First-principles data

When Li₂SiSeO₆ (space group R3, rhombohedral) is calculated with HSE06+BSE, the binding energy E_bind of the lowest momentum-direct exciton is 2.011 eV, the optical gap (lowest bright exciton) is 4.571 eV and the refractive index at 589 nm including excitonic effects is 1.858.